First-principles data

Sc5P3 (P6_3/mcm) by DFT-r2SCAN => absorption of a small sphere in water (400 to 700 nm) 17 μm²/μm³, absorption of a small sphere in water (700 to 1350 nm) 7.8 μm²/μm³
Mg2Si2As3P (C2) by DFT-r2SCAN (remark: signs depend on the cell's orientation) => piezoelectric stress coefficient (e14) 0.14 C/m², piezoelectric stress coefficient (e16) -0.15 C/m², piezoelectric stress coefficient (e21) -0.08 C/m², piezoelectric stress coefficient (e22) 0.00 C/m², piezoelectric stress coefficient (e23) 0.11 C/m², piezoelectric stress coefficient (e25) 0.05 C/m²